Simulation summary

Crystal, Space group, Method, Result
Li7N2Cl, R-3m, r2SCAN meta-GGA, magnetic moment per formula unit 0.00 μB
ClIrLa, R3̄m, r2SCAN+rVV10, total spin moment 0.00 μB per formula unit